{"compound": "Y2RuAu", "space_group": "Fm-3m", "method": "DFT-r2SCAN", "formation energy per atom [eV atom⁻¹]": -0.60}
{"compound": "Ga4AsSb3", "space_group": "I-42m", "method": "PET-OMat-S (machine-learned potential)", "formation energy per atom [eV atom⁻¹]": -0.18}